{"formula": "Mo4InS8", "sg": "F-43m", "xc": "PBEsol", "unit cell volume [Å³]": 943.4, "number of atoms in the cell": 52, "volume per atom [Å³]": 18.14}
{"formula": "Mg2YAsO6", "sg": "No. 146", "xc": "rSCAN", "unit-cell volume (hexagonal axes, Z = 3) [Å³]": 324.1}
{"formula": "ordered Si0.5Ge0.5", "sg": "No. 51", "xc": "r²SCAN", "volume of the unit cell (12 atoms) [Å³]": 256.6}
{"formula": "LaIn2Al2", "sg": "No. 139", "xc": "HSE06", "cell volume (Z = 2) [Å³]": 243.1}
{"formula": "Ba3As2Sb", "sg": "No. 189", "xc": "r²SCAN", "cell volume (Z = 2) [Å³]": 466.9}
{"formula": "Sc2InBN4", "sg": "Pm", "xc": "HSE06", "volume of the conventional unit cell [Å³]": 98.26, "number of atoms in the cell": 8}
{"formula": "HfTi3C2Se2", "sg": "P3m1", "xc": "PBEsol", "unit cell volume (8 atoms) [Å³]": 109.5}
{"formula": "wurtzite magnesium telluride", "xc": "PET-MAD-S 1.6+D3(BJ) (machine-learned potential)", "cell volume V (Z = 2) [Å³]": 132.7, "volume per atom [Å³]": 33.17}